{"formula": "LuUCN", "sg": "P4/mmm", "xc": "r2SCAN meta-GGA", "total spin moment [μB per formula unit]": 0.00}
{"formula": "double perovskite Ba2ScNbO6", "sg": "Fm-3m", "xc": "r2SCAN meta-GGA", "magnetic moment per formula unit [μB]": 0.00}
{"formula": "Ti2Cd2B3", "sg": "R-3m, No. 166", "xc": "r2SCAN+rVV10", "M_tot per f.u. [Bohr magnetons]": 0.00}
{"formula": "Ti5W3C8", "sg": "R-3m", "xc": "r2SCAN meta-GGA", "net magnetic moment [μB/formula unit]": 0.00}